Simulation summary

| crystal | symmetry | theory | remark | result |
|---|---|---|---|---|
| La5Sr | P4/mmm, #123 | r2SCAN meta-GGA | - | L* value 84; CIELAB a* 1; colour coordinate b* -2; chroma C* 2 |
| cubic Ir (111) contact on orthorhombic Sr2PdO3 (001) | - | r2SCAN+rVV10 with HSE06 band edges | this method failed a lab check: a barrier's change between two metals on one substrate | ΦBn 1.12 eV; ΦBp 0.91 eV |